r2SCAN+rVV10 gives a film of face-centered cubic Al (100) on tetragonal Sr2TiO4 (001) a shortest distance across of 1.82 Å and an interface dipole of 3.00 eV.

r2SCAN + SOC gives Mn4MoTa in No. 216 a magnetic anisotropy constant of 3.98 MJ/m³ and a magnetic anisotropy energy of 0.52 meV per magnetic atom.

r2SCAN+rVV10 predicts that SrAuCrTe3 in P21/m has a quadrupole coupling size (Cr) of 2.57 MHz and a highest NQR line (Cr) of 1.43 MHz.

DFT (PBEsol) gives Ag3FrP2Rb2 in No. 166 a formation energy of -0.31 eV per atom.